First-principles data

monoclinic Zn3Cd3S2Se4 in Cm / SevenNet-l3i5 (machine-learned potential) / unit cell volume (Z = 2) 612.8 Å³
rhombohedral La-Fe-Ru compound La4Fe3Ru in R-3m / DFT (r2SCAN) / unit cell volume (hexagonal axes) 1327 Å³ / number of formula units Z 6